Simulation summary

At the r2SCAN level, Sr2ZnI6 (space group P-1) shows a cell volume V of 827.6 Å³, a number of atoms in the cell of 18 and a volume per atom of 45.98 Å³.
According to SevenNet-l3i5 (machine-learned potential), SnSiO4 (space group Cmmm) has a cell volume V of 121.8 Å³ and a number of formula units Z of 2.
According to LDA, In₃GaP₄ (space group I-43m) has a cell volume V (16 atoms) of 305.3 Å³ and a volume per atom of 19.08 Å³.
At the vdW-DF3-opt2 level, monoclinic BaCO₃ (space group P2₁/m) shows a cell volume V of 155.1 Å³ and a number of formula units Z of 2.
At the r2SCAN level, Co₂NiSi (space group I-4m2) shows a cell volume V of 84.08 Å³ and a number of atoms in the cell of 8.
According to r2SCAN, MoNi4P (space group Pmma) has a cell volume V of 272.6 Å³ and a number of atoms in the cell of 24.
At the PET-OMAD-S (machine-learned potential) level, In₂Ga₂As₃P (space group P3m1) shows a cell volume V (8 atoms) of 198.3 Å³.
At the PET-MAD-S 1.6 (machine-learned potential) level, Ga2Sc4N3P3 (space group P3m1) shows a cell volume V (12 atoms) of 215.6 Å³.
At the r²SCAN+U level, NiFeVO5 (space group C2/c) shows a cell volume V of 383.4 Å³ and a number of atoms in the cell of 32.
According to PBEsol, Zn2SSe (space group R3m) has a cell volume V (hexagonal axes) of 249.5 Å³, a number of formula units Z of 3 and a volume per atom of 20.79 Å³.
At the r2SCAN level, Ca₂Mg₂As₂O (space group I4/mmm) shows a cell volume V (Z = 2) of 265.4 Å³.
At the r²SCAN+U+rVV10 level, TiNb3O6 (space group R-3) shows a cell volume V (hexagonal axes) of 780.0 Å³ and a number of formula units Z of 6.
At the PBEsol level, GdNiBi (space group F-43m) shows a cell volume V (Z = 4) of 265.5 Å³.
At the r²SCAN+rVV10 level, PbBrI (space group P21/m) shows a cell volume V (Z = 2) of 237.1 Å³.
At the PBEsol level, B1 TaC shows a cell volume V (Z = 4) of 87.75 Å³.
At the r²SCAN+D3(BJ) level, In₄Se₃S (space group Pm) shows a cell volume V of 230.3 Å³ and a number of formula units Z of 1.
At the MACE-MPA-0 (machine-learned potential) level, SrZn2Sb2O8 (space group P-3) shows a cell volume V (Z = 1) of 232.3 Å³.
According to SevenNet-l3i5 (machine-learned potential), Sc₂CO (space group R-3m) has a cell volume V (hexagonal axes, Z = 3) of 145.7 Å³ and a volume per atom of 12.14 Å³.
According to HSE06+D3, Ni2O(SO4)2·9H2O (space group P1) has a cell volume V of 340.8 Å³ and a number of formula units Z of 1.
At the r2SCAN level, HgZn3Se4 (space group Pmn21) shows a cell volume V (16 atoms) of 388.0 Å³ and a volume per atom of 24.25 Å³.
According to r²SCAN+U, Ni₂V₄O₉ (space group Cc) has a cell volume V (60 atoms) of 594.6 Å³ and a volume per atom of 9.910 Å³.
At the r2SCAN level, Y₃Pt (space group Pnma) shows a cell volume V (Z = 4) of 448.6 Å³.
According to TM, NbRu₂Pt (space group P4/mmm) has a cell volume V (4 atoms) of 58.72 Å³.
At the PBE+D3(BJ) level, 1T-SnSSe shows a cell volume V of 71.78 Å³ and a number of atoms in the cell of 3.